{"formula": "CoPtNiAl", "sg": "#8", "xc": "DFT-r2SCAN", "DOS within ~0.4 eV of EF [states/eV per atom]": 0.777, "spin polarization ratio near the Fermi energy [%]": -44.49, "maximum site-projected spin moment [μ_B]": 1.728}
{"formula": "Zr8SiC3", "sg": "#166", "case": "pressurized to 8 GPa", "xc": "DFT-r2SCAN", "DOS within ~0.4 eV of EF [states/eV per atom]": 0.511}
{"formula": "Nb7ReRh8", "sg": "#12", "case": "two widely spaced dopants", "xc": "DFT-r2SCAN", "DOS within ~0.4 eV of EF [states/eV per atom]": 0.726}
{"formula": "ScAgGa", "sg": "#194", "case": "Hf incorporated on the Sc sublattice, 1/12 substitution", "xc": "r2SCAN+SOC", "DOS within ~0.4 eV of EF [states/eV per atom]": 0.563}
{"formula": "Ag3GaBi3S8", "sg": "#166", "case": "neutral Ga self-interstitial, 30-atom host supercell", "xc": "v2-sregTM", "DOS within ~0.4 eV of EF [states/eV per atom]": 0.092}
{"formula": "Ti2Au2InGa3", "sg": "Fmmm", "xc": "DFT-r2SCAN", "DOS within ~0.4 eV of EF [states/eV per atom]": 0.473, "maximum zone-centre phonon frequency ω_max of the modelled cell [cm⁻¹]": 262.9, "mixing enthalpy with respect to P4/mmm TiAuIn2 and P4/mmm TiAuGa2 [meV per atom]": 30.26}
{"formula": "ZrTaCSn", "sg": "#156", "case": "P3m1 ordered phase, 17% dissimilar pairs", "xc": "DFT-r2SCAN", "DOS within ~0.4 eV of EF [states/eV per atom]": 0.437}
{"formula": "Ca4FeMnNiC5", "sg": "#8", "xc": "DFT-PBEsol", "DOS within ~0.4 eV of EF [states/eV per atom]": 0.478, "spin polarization ratio near the Fermi energy [%]": -39.11, "GH [GPa]": 37.01, "VRH-averaged elastic modulus E [GPa]": 96.93, "maximum zone-centre phonon frequency ω_max of the modelled cell [cm⁻¹]": 1659, "maximum site-projected spin moment [μ_B]": 1.909}
{"formula": "La2Ni3MnGe4", "sg": "#115", "xc": "DFT-r2SCAN", "DOS within ~0.4 eV of EF [states/eV per atom]": 0.534, "spin polarization ratio near the Fermi energy [%]": 2.59, "maximum site-projected spin moment [μ_B]": 3.814}
{"formula": "CrPd3Au2", "sg": "P2/m", "xc": "DFT-PBEsol", "DOS within ~0.4 eV of EF [states/eV per atom]": 0.900, "maximum site-projected spin moment [μ_B]": 3.196}
{"formula": "Cs2IrCl4Br2", "sg": "#139", "case": "Sb incorporated on the Ir sublattice, 1/4 substitution", "xc": "DFT-PBEsol", "DOS within ~0.4 eV of EF [states/eV per atom]": 0.591, "spin polarization ratio near the Fermi energy [%]": -19.68, "total spin magnetic moment of the cell [μ_B]": 2.01, "maximum site-projected spin moment [μ_B]": 0.415}
{"formula": "MnNiS4", "sg": "#74", "xc": "DFT-PBEsol", "remark": "not the ground state", "DOS within ~0.4 eV of EF [states/eV per atom]": 0.445, "spin polarization ratio near the Fermi energy [%]": -14.33, "GH [GPa]": 19.12, "VRH-averaged elastic modulus E [GPa]": 50.32, "maximum site-projected spin moment [μ_B]": 2.507, "Poisson's ratio (Hill)": 0.316}
{"formula": "BaPt4In", "sg": "#216", "case": "neutral Pt-site vacancy, 24-atom host supercell", "xc": "DFT-r2SCAN", "DOS within ~0.4 eV of EF [states/eV per atom]": 0.400}
{"formula": "WZr4TiN6", "sg": "#99", "xc": "DFT-PBEsol", "DOS within ~0.4 eV of EF [states/eV per atom]": 0.423}
{"formula": "TiRuCoGe", "sg": "#216", "case": "neutral Ru-site vacancy, 32-atom host supercell", "xc": "BEEF-vdW", "DOS within ~0.4 eV of EF [states/eV per atom]": 0.550, "spin polarization ratio near the Fermi energy [%]": 58.36, "total spin magnetic moment of the cell [μ_B]": 6.002, "maximum site-projected spin moment [μ_B]": 0.924}
{"formula": "1T-PtSe2", "sg": "P-3m1", "xc": "HSE06+D3(BJ)", "remark": "doubtful: it relaxed to a cell whose proportions differ from the given one's by over 8%", "DOS within ~0.4 eV of EF [states/eV per atom]": 0.178, "maximum zone-centre phonon frequency ω_max of the modelled cell [cm⁻¹]": 241.3}
{"formula": "Pd3Pt3Cu4", "sg": "#10", "case": "m/n superlattice, m = 1, n = 1", "xc": "DFT-PBEsol", "DOS within ~0.4 eV of EF [states/eV per atom]": 0.848, "GH [GPa]": 76.11, "VRH-averaged elastic modulus E [GPa]": 204.2, "Poisson's ratio (Hill)": 0.342, "longitudinal wave velocity of the polycrystalline aggregate [km s⁻¹]": 4.722, "S-wave velocity of the polycrystalline material [km s⁻¹]": 2.316}
{"formula": "HfTi2PdNi3P4", "sg": "#6", "case": "pressurized to 2 GPa", "xc": "DFT-HSE06", "DOS within ~0.4 eV of EF [states/eV per atom]": 0.168}
{"formula": "La2Cu2ZnCd", "sg": "#164", "xc": "r2SCAN+rVV10", "DOS within ~0.4 eV of EF [states/eV per atom]": 0.725}
{"formula": "W2TiMoTe8", "sg": "#156", "xc": "rev-vdW-DF2", "DOS within ~0.4 eV of EF [states/eV per atom]": 0.311}
{"formula": "HfZr2Ni3Ga3", "sg": "#38", "xc": "DFT-r2SCAN", "DOS within ~0.4 eV of EF [states/eV per atom]": 0.405, "mixing enthalpy with respect to P-62m HfNiGa and P-62m ZrNiGa [meV per atom]": 0.565}
{"formula": "Ru5Co7", "sg": "P3m1", "case": "Ni substituting for Ru (site 4 of 5), 6.67% Ni", "xc": "DFT-r2SCAN", "DOS within ~0.4 eV of EF [states/eV per atom]": 0.942, "spin polarization ratio near the Fermi energy [%]": -26.21, "total spin magnetic moment of the cell [μ_B]": 37.18, "maximum site-projected spin moment [μ_B]": 1.990}
{"formula": "Fe3Co3Ni2", "sg": "#166", "case": "Pt incorporated on the Ni sublattice, 25% Pt substitution", "xc": "r2SCAN+rVV10", "DOS within ~0.4 eV of EF [states/eV per atom]": 0.893, "spin polarization ratio near the Fermi energy [%]": -70.09, "total spin magnetic moment of the cell [μ_B]": 31.02, "maximum site-projected spin moment [μ_B]": 3.021}
{"formula": "Ti5MoZn4", "sg": "#123", "case": "neutral Mo antisite on the Ti site (site 3 of 3), 40-atom host supercell", "xc": "DFT-PBEsol", "DOS within ~0.4 eV of EF [states/eV per atom]": 0.788}
{"formula": "Zr3Co2PdAl3", "sg": "#157", "case": "neutral Pd antisite on the Al site, 27-atom host supercell", "xc": "DFT (LDA)", "DOS within ~0.4 eV of EF [states/eV per atom]": 0.683}
{"formula": "Ta3NbV2C6", "sg": "#156", "xc": "DFT-PBEsol", "DOS within ~0.4 eV of EF [states/eV per atom]": 0.400, "GH [GPa]": 222.8, "VRH-averaged elastic modulus E [GPa]": 544.8, "C11 [GPa]": 609.6, "C12 [GPa]": 174.4, "C13 [GPa]": 201.5}
{"formula": "ScGa3Se4Te2", "sg": "#5", "xc": "DFT-PBEsol", "DOS within ~0.4 eV of EF [states/eV per atom]": 0.372, "maximum zone-centre phonon frequency ω_max of the modelled cell [cm⁻¹]": 240.8}
{"formula": "Cu7Zn", "sg": "#225", "case": "neutral interstitial C, 32-atom host supercell", "xc": "r2SCAN+D3(BJ)", "DOS within ~0.4 eV of EF [states/eV per atom]": 0.282}
{"formula": "SnGe7C4", "sg": "P3m1", "case": "+1% uniaxial strain along [11-20]", "xc": "PBEsol+SOC", "DOS within ~0.4 eV of EF [states/eV per atom]": 0.157}
{"formula": "TaNb2Mo2Rh", "sg": "#107", "case": "pressurized to 8 GPa", "xc": "optB88-vdW", "DOS within ~0.4 eV of EF [states/eV per atom]": 0.687}
{"formula": "Sc8C2N2Se3S", "sg": "#12", "case": "under biaxial strain of -1.5% in the (001) plane", "xc": "DFT-r2SCAN", "DOS within ~0.4 eV of EF [states/eV per atom]": 0.265, "total energy per atom referenced to zero strain [meV per atom]": 6.707, "half-trace of the in-plane stress tensor (compression negative) [GPa]": -4.549}
{"formula": "Sr4RuFe3O12", "sg": "#123", "case": "neutral Sr-site vacancy, 40-atom host supercell", "xc": "DFT-PBEsol", "remark": "doubtful", "DOS within ~0.4 eV of EF [states/eV per atom]": 0.325, "spin polarization ratio near the Fermi energy [%]": 9.93, "total spin magnetic moment of the cell [μ_B]": 17.73, "maximum site-projected spin moment [μ_B]": 3.006}